{"formula": "HfMnGe", "sg": "Pnma", "xc": "r²SCAN", "cell volume V [Å³]": 197.9, "number of atoms in the cell": 12}
{"formula": "Fe2SiSe", "sg": "Cmcm", "xc": "SevenNet-l3i5 (machine-learned potential)", "remark": "doubtful: it relaxed to a cell whose proportions differ from the given one's by over 8%", "unit cell volume [Å³]": 235.1, "number of formula units Z": 4}
{"formula": "orthorhombic GaSn4", "sg": "Ccce, orthorhombic", "xc": "PET-MAD-S 1.6 (machine-learned potential)", "remark": "doubtful: it relaxed to a cell whose proportions differ from the given one's by over 8%", "cell volume [Å³]": 531.4, "number of atoms in the cell": 20}
{"formula": "tetragonal ThCo2As2", "sg": "P4/nmm, tetragonal", "xc": "r²SCAN", "cell volume [Å³]": 162.3, "number of atoms in the cell": 10, "volume per atom [Å³]": 16.23}
{"formula": "trigonal KPa2P3", "sg": "P-3m1, trigonal", "xc": "r²SCAN", "unit cell volume (6 atoms) [Å³]": 154.0}
{"formula": "tetragonal RuO2 (ruthenium dioxide)", "sg": "P4_2/mnm, tetragonal", "xc": "SevenNet-0 (machine-learned potential)", "volume of the conventional unit cell (6 atoms) [Å³]": 64.80, "volume per atom [Å³]": 10.80}
{"formula": "triclinic Be2(PO4)F", "sg": "P1, triclinic", "xc": "r²SCAN", "cell volume [Å³]": 76.72, "number of formula units Z": 1}
{"formula": "triclinic Ga2Al4P2SbAs3", "sg": "P1, triclinic", "xc": "r²SCAN", "cell volume V (Z = 1) [Å³]": 275.4}